{"compound": "LiFeF4", "space_group": "I-4, tetragonal", "method": "PBEsol+U", "remark": "other calculations of this phase find no net moment", "total magnetic moment per formula unit [μB]": 5.00}
{"compound": "Ba3Fe2PbO9", "space_group": "P-3m1, trigonal", "method": "hybrid DFT (HSE06)", "total spin moment per formula unit [μB]": 8.00}
{"compound": "YHfGe2N5", "space_group": "P-6m2, hexagonal", "method": "DFT (r2SCAN)", "net moment m per formula unit [μB]": 0.00}
{"compound": "Fe6PtPd", "space_group": "P4/mmm, tetragonal", "method": "DFT (r2SCAN)", "remark": "another spin order may be lower", "net magnetisation [μB per formula unit]": 18.16}
{"compound": "GaAlSe3", "space_group": "Cmc21", "method": "HSE06+D3", "magnetic moment [μB per formula unit]": 0.00}
{"compound": "TiCr2O6", "space_group": "P-31m, trigonal", "method": "DFT-PBEsol", "remark": "another spin order may be lower", "magnetic moment per formula unit [μB]": 4.00}
{"compound": "Co7AuAs16O48", "space_group": "P1, triclinic", "method": "r²SCAN+U", "net moment per formula unit [μB]": 4.00}
{"compound": "HfSiPO2N3", "space_group": "P21/c, monoclinic", "method": "DFT (r2SCAN)", "magnetic moment [μB per formula unit]": 0.00}
{"compound": "(NH4)3Ga2(PO4)3", "space_group": "C2/c, monoclinic", "method": "DFT (r2SCAN)", "total spin moment per formula unit [μB]": 0.00}
{"compound": "CsCl-type LaTl", "space_group": "Pm-3m", "method": "r²SCAN+rVV10", "total magnetic moment [μB/formula unit]": 0.00}
{"compound": "ScNi3Si2", "space_group": "C2/m, monoclinic", "method": "DFT (r2SCAN)", "total magnetic moment per formula unit [μB]": 0.23}
{"compound": "EuIrGe3", "space_group": "I4mm, tetragonal", "method": "DFT (r2SCAN)", "total spin moment [μB per formula unit]": 0.00}
{"compound": "SmMgSi", "space_group": "Pnma, orthorhombic", "method": "DFT (r2SCAN)", "remark": "4f moments left out; the magnetic order is undecided", "total magnetic moment [μB/formula unit]": 0.57}
{"compound": "CsCrSe2", "space_group": "R-3m", "method": "DFT-PBE", "total magnetic moment [μB per formula unit]": 0.00}
{"compound": "Sc2Cu17", "space_group": "P63/mmc, hexagonal", "method": "DFT (r2SCAN)", "magnetic moment [μB/formula unit]": 0.00}
{"compound": "MnAu2", "space_group": "I4/mmm, tetragonal", "method": "DFT (r2SCAN)", "total magnetic moment [μB per formula unit]": 4.21}